First-principles data

Crystal  Case  Theory  Mean atomic volume [Å^3/atom]
D03 Fe<sub>3</sub>Al  +1.5% [110] uniaxial strain  MEAM (force field)  12